Calculated properties

1. LuSiO in R-3m, No. 166: B3LYP atomic volume 17 Å³ per atom